Computed values

r2SCAN+rVV10 run on Ag2Te2S (C2/m) finished: ΔE_f = 0.01 eV/atom
DFT-r2SCAN run on Al7As4GaSb4 (R3m, no. 160), neutral As monovacancy (V_As) (site 1 of 4), 48 atoms per supercell finished: net spin magnetisation per cell = 1 μ_B, largest on-site spin moment = 0.125 μ_B
r2SCAN+rVV10 and r2SCAN run on cesium monoantimonide (CsSb) (P212121, no. 19) finished: elastic modulus c11 = 26.5 GPa, elastic modulus c12 = 8.6 GPa, elastic modulus c13 = 8.9 GPa, elastic modulus c22 = 19.9 GPa, elastic modulus c23 = 12.2 GPa, elastic modulus c33 = 21.6 GPa
DFT-PBEsol run on Zr4Ag3Au5 (I4mm) finished: density of states within about 0.4 eV of the Fermi energy = 0.417 states/eV per atom
WC run on Al2VZn (I-4m2, no. 119) finished: frequency of the lowest Γ-point optical mode (negative values denote imaginary frequencies) = 188.0 cm-1
DFT-r2SCAN run on MgPdZn2 (Pmmn, no. 59) finished: number of 4d electrons per palladium atom in filled states = 9.6, palladium 4d band centre (filled states only, Fermi level at zero) = -3.44 eV, number of 3d electrons per zinc atom in filled states = 10, zinc 3d band centre (filled states only, Fermi level at zero) = -7.64 eV
DFT-r2SCAN run on GaInN2 (I-42d, no. 122), at T = 600 K finished: frequency below which phonons contribute 50% of κ_L in 100 nm grains = 109 cm-1, frequency below which phonons contribute 90% of κ_L in 100 nm grains = 216 cm-1
DFT-r2SCAN run on MnCm6Si2S14 (P3) finished: energy above the ground-state hull = 0.0 meV atom⁻¹, atomisation energy per atom = 5.15 eV/atom, ρ = 6.79 g/cm³, M_tot = 0.00 μB per formula unit, spin-orbit-corrected formation energy per atom = -1.799 eV/atom
r2SCAN+U run on Bi5Fe2O12 (C2/m, no. 12) finished: incompressibility = 132 GPa
r2SCAN+rVV10 run on C6H6CoN8O4 (C2/c, no. 15) finished: E_VBM − E_VBM(opposite spin) = 0.65 eV, opposite-spin conduction band edge above the CBM = 1.07 eV
r2SCAN+SOC run on BaO6PoTi (P-31c, no. 163) finished: magnitude of the valence-band spin splitting = 0.00 meV, linear spin-splitting coefficient for holes = 0.00 eV Å, conduction-band spin splitting = 0.00 meV, coefficient α of the linear-in-k spin splitting in the conduction band = 0.00 eV Å
r2SCAN with HSE06 band edges run on N2O3Ti3 (Cm, no. 8), Al substitutional on Ti (Al_Ti), 2a position with (x, y, z) = (0, 0, 0) (remark: further charges may be stable) finished: PL FWHM (300 K, electron capture, initial charge 0) = 0.57 eV
r2SCAN+rVV10 with HSE06 band edges run on niobium oxytrifluoride (NbOF3) (Cmcm, no. 63), S substitutional on F (S_F), on the 8g position, fractional coordinates 0.22, 0.29, 0.25 (remark: further charges may be stable) finished: zero-phonon energy for hole capture at a centre of charge -1 = 3.19 eV, reorganisation energy λ for hole capture by a centre of charge -1 = 1.30 eV, mean phonon energy ħω for hole capture at q = -1 = 66 meV, S (Huang–Rhys, lower bound) for h⁺ capture at q = -1 = 19.8, classical energy barrier for hole capture by multiphonon emission at charge -1 = 0.68 eV, emission maximum assuming radiative hole capture by a center of charge -1 = 1.88 eV
DFT-r2SCAN run on Ir6Mg5W (Immm, no. 71) finished: imaginary part of the interband dielectric function at 0.5 eV = 34, imaginary part of the interband dielectric function at 0.75 eV = 23, imaginary part of the interband dielectric function at 1 eV = 25, imaginary part of the interband dielectric function at 1.25 eV = 29, imaginary part of the interband dielectric function at 1.5 eV = 25, imaginary part of the interband dielectric function at 2 eV = 21
DFT-r2SCAN run on inverse perovskite AlNSc3 finished: ħω_max = 65 meV
r2SCAN, from the optical spectrum run on LaN7Sm2Th4 (R-3m, no. 166) finished: free-carrier plasma energy = 4.11 eV
DFT-r2SCAN run on orthorhombic perovskite O3PbRu (Pnma, no. 62) finished: Pb 6s contribution to N(E_F) in states per eV per Pb atom = 0.007, Pb 6p contribution to N(E_F) in states per eV per Pb atom = 0.045, Ru 4d contribution to N(E_F) in states per eV per Ru atom = 0.91, O 2p contribution to N(E_F) in states per eV per O atom = 0.13
r2SCAN+U run on F8GaMoNa2 (Cmmm, no. 65) finished: mean atomic spin moment of molybdenum including its induced spin density = 3 μ_B
DFT-HSE06 run on sodium hydrosulfide (NaHS) (P21/m, no. 11), fixed NaHSe cell finished: calculated bandgap energy = 3.96 eV
DFT-HSE06 run on LaAgMo2O8 (I-4) finished: calculated bandgap energy = 4.01 eV
DFT-r2SCAN run on GdRu3B2 (P6/mmm) finished: incompressibility = 230 GPa
r2SCAN+U run on Li3CuMn8O16 (Pmm2) finished: ΔE_f = -1.96 eV/atom
r2SCAN+rVV10 run on Sb (Pm-3m), (110) surface, ending in half a plane of Sb over Sb finished: outward relaxation of surface Sb atoms relative to the slab center = -0.17 Å
r2SCAN and r2SCAN+rVV10 run on Ag2MgGeSe4 (I-4) finished: electronic part of the relative permittivity (ε_el) = 7.14, ε_ionic = 2.57, real part of the refractive index = 2.67, optical birefringence = 0.028, normal-incidence reflectivity from ε_∞ = 0.207, electronic polarizability α_e = 32.6 Å³ per formula unit
DFT-r2SCAN run on Ba2Pt9Al16 (Immm) finished: CIELAB lightness L* = 77, CIELAB a* = 4, CIELAB yellow-blue coordinate b* = 10, CIELAB chroma = 11
r2SCAN+SOC run on Cd2P4SiSn (I-4, no. 82), holes finished: Seebeck coefficient S at T = 300 K and doping concentration 1e+18 cm⁻³ = 558 uV/K, Seebeck coefficient S at T = 300 K and doping concentration 1e+19 cm⁻³ = 364 uV/K, Seebeck coefficient S at T = 300 K and doping concentration 1e+20 cm⁻³ = 190 uV/K, Seebeck coefficient S at T = 300 K and doping concentration 1e+21 cm⁻³ = 70 uV/K
r2SCAN+rVV10 run on Br6InLiPb2 (R3, no. 146) finished: electron effective mass in the ab plane = 0.92 m₀, effective electron mass in the c direction = 1.0 m₀
DFT-r2SCAN run on BiInO2 (P63/mmc, no. 194), ε_biax = -3.6% in the (11-20) plane, all other strains zero (remark: without LO-TO splitting) finished: maximum zone-center phonon frequency (no LO-TO splitting) = 601 cm-1
r2SCAN with HSE06 band edges run on BaO10Sc2Si3 (P21/m, no. 11), Al substitutional on Si (Al_Si), lattice site 2e (0.43, 0.25, 0.01), growth environment where the defect forms most readily (remark: further charges may be stable) finished: defect formation energy E^f for a mid-gap Fermi level = -0.19 eV
DFT-r2SCAN run on CN2Ti6 (P42/mnm, no. 136) finished: shear elastic modulus = 131 GPa, tensile modulus = 324 GPa
DFT-r2SCAN run on Zn3Zr (P63/mmc, no. 194) finished: ΔE_f = -0.32 eV/atom
DFT-PBEsol run on CdO6SeZr (P312, no. 149), fixed CdTiSeO6 cell (remark: without LO-TO splitting) finished: maximum zone-center phonon frequency (no LO-TO splitting) = 723 cm-1